First-principles data

apatite-type Ba5As3O12F / G0W0 from r2SCAN / theoretical G₀W₀ gap: 7.35 eV
calcium pyroantimonate [Imma] / G0W0 from r2SCAN / theoretical G₀W₀ gap: 4.64 eV; vs lab value: band gap 4.02 eV
pyrochlore Nb2Hg2O7 / G0W0 from r2SCAN / theoretical G₀W₀ gap: 1.90 eV; vs lab value: band gap 1.8 eV (n-type electrode)